| formula | space group | theory | plasma frequency ω_p [eV] | rms band velocity at the Fermi level [×10⁵ m/s] | interconnect figure of merit ρλ [×10⁻¹⁶ Ω m²] | minimum plasma energy ħω_p [eV] | largest intraband plasma frequency [eV] | resistivity scaling figure of merit ρλ for the best axis [×10⁻¹⁶ Ω m²] |
|---|---|---|---|---|---|---|---|---|
| tetragonal PtIrCaGe2 | I-4m2, No. 119 | r²SCAN | 4.06 | 5.81 | 18.1 | 3.72 | 4.66 | 15.5 |
| tetragonal Sn2Rh9Ta | P4/mmm, No. 123 | r²SCAN | 4.24 | 4.03 | 11.5 | 3.31 | 4.63 | 9.74 |